DFT results

formula  space group  system  theory  result
PtN2O2  R-3m  at 2 GPa  HSE06+D3  lattice parameter along the a axis 3.109 Å; c lattice constant 23.16 Å; theoretical density 6.553 g cm⁻³; mean nearest-neighbour (NN) spacing 1.649 Å; shortest center-to-vertex distance in the Pt coordination polyhedron 2.015 Å; first-shell Pt bond distance (max.) 2.015 Å
NbIrS4  Pmn21  at 300 K  r2SCAN+rVV10  wavenumber below which modes carry 50% of the heat in a polycrystal with 100 nm grains 80 1/cm; wavenumber below which modes carry 90% of the heat in a polycrystal with 100 nm grains 157 1/cm
Zr₄Al  I4/m  -  DFT-PBEsol  V/N 20.9 Å3/atom
NdSmGeBr₂  P3m1  -  r2SCAN+rVV10  m_e* (DOS) 0.98 m₀; CB effective density of states at 300 K 2.4e+19 per cm³; splitting between the lowest and second-lowest conduction bands 2.43 eV; hole effective mass 1.2 m₀; hole DOS mass m_dh 2.4 m₀; valence band effective density of states N_v at 300 K 9.5e+19 per cm³
TiW₂Si₆  C222  -  DFT-r2SCAN  mean imaginary part of the interband dielectric function from 800 to 2500 nm 18
RhSbP  P2₁/c  -  r2SCAN shifted to the HSE06 gap  calculated absorption edge offset above E_g 0.13 eV; direct-transition absorption onset at α = 10 × 10⁴ cm⁻¹ 1.37 eV; direct-transition absorption coefficient α(589 nm) 32 per μm; limiting efficiency of a 0.5-micrometre-thick solar cell based on the direct absorption spectrum 21.1 %
Ca3ReO6  P21/c  Ta substituting for Re, 1 in 4  DFT-r2SCAN  lattice parameter along the a axis 5.534 Å; b-axis length 5.815 Å; c lattice constant 9.727 Å; mean distance between the dopant and its 6 nearest neighbours 1.995 Å; change in cell volume per atom 0.514 %
KCrTeO6  P312  -  DFT-r2SCAN  principal EFG component V_zz at the K site -1.21 ×10²¹ V/m²; EFG asymmetry parameter η at the K site 0.01; K NQCC (absolute value) 1.77 MHz; max. NQR freq. (K) 0.885 MHz; principal EFG component V_zz at the Cr site -11.6 ×10²¹ V/m²; EFG asymmetry parameter η at the Cr site 0.03